First-principles data

formula & space group & method & result \\
\hline
Ca₂Rh₂Sn₃ & C2/m & r2SCAN meta-GGA & avg. Bader vol. (Ca) 14.5 Å3; avg. Bader vol. (Rh) 24.9 Å3; avg. Bader vol. (Sn) 26.1 Å3 \\
Y₂Co₃Si₅ & C2/c & r2SCAN meta-GGA & avg. Bader vol. (Y) 13.9 Å3; avg. Bader vol. (Co) 14.2 Å3; avg. Bader vol. (Si) 15.2 Å3 \\